Calculated properties

At the r2SCAN+rVV10 shifted to the HSE06 gap level, Cs2CaMgAs2 (space group Ibam) shows an index of refraction for a-polarized light (589 nm) of 2.79, a b-axis refractive index at 589 nm of 2.72 and a n (E ∥ c, λ = 589 nm) of 2.80.
At the r2SCAN+U shifted to the HSE06 gap level, Ba2VO4 (space group #14) shows a RI at 589 nm (12° from the c axis) of 1.96, a refractive index for 589 nm light polarised at an angle of 16° to the a-axis of 1.98 and a b-axis refractive index at 589 nm of 1.99.
At the r2SCAN+rVV10 shifted to the HSE06 gap level, CdSnSCl2 (space group #63) shows an index of refraction for a-polarized light (589 nm) of 2.47, a b-axis refractive index at 589 nm of 2.37 and a n (E ∥ c, λ = 589 nm) of 2.40.
According to r2SCAN+rVV10 shifted to the HSE06 gap, LiAg2LaCl6 (space group #146) has an index of refraction at 589 nm for light polarized perpendicular to the c-axis of 1.89 and a n (E ∥ c, λ = 589 nm) of 1.88.
According to r2SCAN+rVV10 shifted to the HSE06 gap, BaTaNbS6 (space group P3) has an index of refraction at 589 nm for light polarized perpendicular to the c-axis of 3.99 and a n (E ∥ c, λ = 589 nm) of 3.51.
According to r2SCAN shifted to the HSE06 gap, RbAuC2 (space group P4/mmm) has an index of refraction at 589 nm for light polarized perpendicular to the c-axis of 1.75 and a n (E ∥ c, λ = 589 nm) of 2.65.
According to r2SCAN+U+rVV10 shifted to the HSE06 gap, Fe7Sb10O18Br8 (space group #2) has a RI at 589 nm (26° from the c axis) of 2.16, a real part of the refractive index at 589 nm with the electric field 56° off the b axis of 2.23 and a real part of the refractive index at 589 nm with the electric field 38° off the b axis of 2.30.
At the r2SCAN+U shifted to the HSE06 gap level, Cu3TiO4 (space group P2/m) shows a RI at 589 nm (52° from the c axis) of 2.69, a real part of the refractive index at 589 nm with the electric field 40° off the b axis of 3.07 and a refractive index for 589 nm light polarised at an angle of 50° to the a-axis of 3.14.
At the r2SCAN+rVV10 shifted to the HSE06 gap level, Tl3Tm2BiTe6 (space group #12) shows a b-axis refractive index at 589 nm of 4.37, a RI at 589 nm (45° from the c axis) of 4.42 and a refractive index for 589 nm light polarised at an angle of 27° to the a-axis of 4.88.
According to r2SCAN+rVV10 shifted to the HSE06 gap, C12H10Dy2O16 (space group #2) has a refractive index for 589 nm light polarised at an angle of 37° to the a-axis of 1.63, a RI at 589 nm (20° from the c axis) of 1.79 and a real part of the refractive index at 589 nm with the electric field 43° off the b axis of 1.85.
According to r2SCAN+U shifted to the HSE06 gap, NaCu2UCl8 (space group #2) has a RI at 589 nm (49° from the c axis) of 1.64, a real part of the refractive index at 589 nm with the electric field 24° off the b axis of 1.86 and a refractive index for 589 nm light polarised at an angle of 32° to the a-axis of 2.01.
According to r2SCAN+rVV10 shifted to the HSE06 gap, Na2CeAcS4 (space group #10) has a refractive index at 589 nm normal to the bc plane of 2.02, a b-axis refractive index at 589 nm of 2.13 and a n (E ∥ c, λ = 589 nm) of 2.13.
At the r2SCAN shifted to the HSE06 gap level, Ac2PH2Br (space group P-3m1) shows an index of refraction at 589 nm for light polarized perpendicular to the c-axis of 2.84 and a n (E ∥ c, λ = 589 nm) of 2.75.
As measured, LaSF (tetragonal, PbFCl type, P4/nmm) has a refractive index of 2.06 (least principal value, immersion). According to r2SCAN shifted to the HSE06 gap, LaSF (space group Pnma) has an index of refraction for a-polarized light (589 nm) of 2.17, a b-axis refractive index at 589 nm of 2.09 and a n (E ∥ c, λ = 589 nm) of 2.23.
According to r2SCAN shifted to the HSE06 gap, TeOF2 (space group #4) has a RI at 589 nm (25° from the c axis) of 1.81, a refractive index for 589 nm light polarised at an angle of 17° to the a-axis of 1.82 and a b-axis refractive index at 589 nm of 1.83.
According to r2SCAN shifted to the HSE06 gap, Rb2Zn5P4 (space group #63) has an index of refraction for a-polarized light (589 nm) of 3.45, a b-axis refractive index at 589 nm of 3.60 and a n (E ∥ c, λ = 589 nm) of 3.60.
According to r2SCAN shifted to the HSE06 gap, Cs3Au2Br (space group #71) has an index of refraction for a-polarized light (589 nm) of 2.04, a b-axis refractive index at 589 nm of 2.05 and a n (E ∥ c, λ = 589 nm) of 2.03.
At the r2SCAN shifted to the HSE06 gap level, ZnGaAlSe4 (space group #82) shows an index of refraction at 589 nm for light polarized perpendicular to the c-axis of 2.63 and a n (E ∥ c, λ = 589 nm) of 2.65.
According to r2SCAN+U shifted to the HSE06 gap, CaNiAs2O7 (space group #14) has a RI at 589 nm (46° from the c axis) of 1.77, a b-axis refractive index at 589 nm of 1.80 and a refractive index for 589 nm light polarised at an angle of 26° to the a-axis of 1.80.
According to r2SCAN+rVV10 shifted to the HSE06 gap, KNa5Bi2 (space group P3m1) has an index of refraction at 589 nm for light polarized perpendicular to the c-axis of 3.75 and a n (E ∥ c, λ = 589 nm) of 4.17.
At the r2SCAN shifted to the HSE06 gap level, KLiPbF4 (space group #11) shows a b-axis refractive index at 589 nm of 1.60, a refractive index at 589 nm normal to the ab plane of 1.62 and an index of refraction for a-polarized light (589 nm) of 1.63.
According to r2SCAN shifted to the HSE06 gap, RbLiTeO4 (space group I-4) has an index of refraction at 589 nm for light polarized perpendicular to the c-axis of 1.64 and a n (E ∥ c, λ = 589 nm) of 1.65.
At the r2SCAN+rVV10 shifted to the HSE06 gap level, PaOTeI (space group #160) shows an index of refraction at 589 nm for light polarized perpendicular to the c-axis of 3.25 and a n (E ∥ c, λ = 589 nm) of 3.45.
At the r2SCAN shifted to the HSE06 gap level, PbZnTi2O6 (space group #15) shows a refractive index for 589 nm light polarised at an angle of 31° to the a-axis of 2.07, a RI at 589 nm (55° from the c axis) of 2.17 and a b-axis refractive index at 589 nm of 2.19.